Computed values

Within r²SCAN with HSE06 band edges, a calcium vacancy defect (VCa) in anhydrite (CaSO<sub>4</sub>) (Cmcm, No. 63) (remark: further charges may be stable) is found to have a zero-phonon line for electron capture in charge state -1 of 5.48 eV, a reorganisation energy λ for electron capture by a centre of charge -1 of 1.40 eV, a mean phonon energy of the q → q − 1 electron-capture transition with q = -1 of 80 meV, a Huang–Rhys factor S (lower bound, electron capture, q = -1) of 17.5, a classical electron capture barrier ΔE<sub>b</sub> (initial charge -1) of 2.97 eV and an emission peak energy for radiative electron capture in charge state -1 of 4.08 eV.
Within r2SCAN, SrIr2Al2 (P4/nmm) (remark: metallic, and in good metals electrons carry most of the heat) is found to have a ratio of bulk to shear moduli (K/G) of 2.56, a longitudinal sound velocity v<sub>L</sub> of 4.43 km s⁻¹, a transverse wave speed c<sub>T</sub> of 2.25 km s⁻¹, a mean sound velocity v<sub>m</sub> of 2.52 km s⁻¹, a Debye characteristic temperature of 281 K and a minimum lattice thermal conductivity κ<sub>min</sub> of 0.70 W/m-K.
orthorhombic BaNi<sub>2</sub>P<sub>4</sub> was studied in HSE06 with spin–orbit coupling, where its intrinsic electrical conductivity divided by the relaxation time at room temperature equals 250 ×10¹⁸ per Ω m s, its intrinsic electrical conductivity divided by the relaxation time at 600 K equals 250 ×10¹⁸ per Ω m s and its intrinsic electrical conductivity divided by the relaxation time at 900 K equals 250 ×10¹⁸ per Ω m s.
the (110) orthorhombic Na<sub>5</sub>WO<sub>4</sub>N surface (Cmc2<sub>1</sub>, No. 36) (terminated by half a plane of Na, with N, O, half a plane of Na and NaWO beneath) was studied in r2SCAN, where its surface energy σ equals 0.71 J/m^2.
tetragonal LaAcO<sub>2</sub>Te (I4mm, No. 107) was studied in r²SCAN shifted to the HSE06 gap, where its threshold energy for direct absorption of 1 per micrometer equals 3.06 eV, its calculated absorption threshold measured from the band-gap energy equals 0.18 eV, its threshold energy for direct absorption of 10 per micrometer equals 3.23 eV, its linear absorption coefficient (direct transitions, 589 nm) equals 0.00 per μm and its ideal solar conversion efficiency of a 0.5 micron thick PV cell without phonon-assisted absorption equals 3.6 %.
Within r²SCAN+rVV10, monoclinic Au<sub>2</sub>SnMoS<sub>6</sub> (P2<sub>1</sub>/m, No. 11) is found to have a magnetic moment per atom of 0.00 Bohr magnetons per atom.
hexagonal LaNiP (P6<sub>3</sub>/mmc, No. 194) was studied in r2SCAN, where its intensity reflection coefficient at 450 nm equals 40 %, its intensity reflection coefficient at 550 nm equals 42 %, its intensity reflection coefficient at 633 nm equals 42 % and its intensity reflection coefficient at 650 nm equals 42 %.
Within r²SCAN with spin–orbit coupling, rhombohedral Ba<sub>2</sub>RhTeO<sub>6</sub> (R-3m, No. 166) (remark: The undoped crystal's own electrons and holes change the coefficient by 10 μV/K or more up to 10¹⁸ per cm³ at 900 K, and the second set's often at heavier doping and lower temperature too. Those values hang on the gap, and on giving electrons and holes the same relaxation time. r2SCAN usually makes a gap too narrow. HSE06 gives these bands a gap of 1.47 eV) is found to have a Seebeck coefficient S (undoped, DOS scattering, 600 K) of 696 uV/K and a Seebeck coefficient S (undoped, DOS scattering, 900 K) of 467 uV/K.
a-ZrO<sub>1.22</sub>N<sub>0.52</sub>/SiGe was studied in r²SCAN with hybrid band edges (remark: a learned potential made the glass; this method failed its lab check), where its conduction-band offset (ZrO1.22N0.52 minus SiGe) equals 1.036 eV and its valence-band offset (SiGe minus ZrO1.22N0.52) equals 2.025 eV.
The 119Sn Mössbauer spectrum of hexagonal La<sub>5</sub>Sn<sub>3</sub>P (P6<sub>3</sub>/mcm, No. 193) was studied in r2SCAN, where its isomeric shift of Sn referred to CaSnO<sub>3</sub> or SnO<sub>2</sub> equals 1.92 mm/s, its quadrupole splitting (QS) at the Sn site equals -0.91 mm/s, its EFG V<sub>zz</sub> (Sn) equals 10.9 ×10²¹ V/m² and its asymmetry parameter of the electric field gradient at Sn equals 0.07.
When BaAl2O4 (P63) is measured, the formation enthalpy is -2326 kJ/mol. paraelectric BaAl<sub>2</sub>O<sub>4</sub> was studied in MACE-MPA-0 (machine-learned potential), where its ΔH<sub>f</sub> equals -3.20 eV atom⁻¹.
IrO6Sr2Zn (I4/m) was studied in r2SCAN, where its electron DOS effective mass equals 2.6 m₀, its CB effective density of states at room temperature equals 1.1e+20 cm⁻³, its energy separation to the next conduction band of the same spin equals 0.15 eV, its m<sub>h</sub> equals 2.1 m₀, its effective hole mass for density of states calculations equals 1.9 m₀ and its 300 K effective density of valence-band states N<sub>V</sub> equals 6.5e+19 cm⁻³.
The (11-20) surface of MgLa2HfO6 (R-3) (8.6 Å film) was studied in HISS, where its surface electron affinity χ equals 1.53 eV.
TaBe (Cmcm) was studied in r2SCAN, where its ΔH<sub>f</sub> equals -0.21 eV atom⁻¹.
monoclinic NaMnICl<sub>2</sub> (P2<sub>1</sub>/m, No. 11) was studied in r²SCAN+U+rVV10, where its hole mass along the b-axis equals 0.46 m₀.
Within r2SCAN, tetragonal Ti<sub>2</sub>TaNb (P4/mmm, No. 123) is found to have a Bader volume averaged over Ti sites of 12.2 Å³, a Bader volume averaged over Ta sites of 24.0 Å³ and a Bader volume averaged over Nb sites of 22.3 Å³.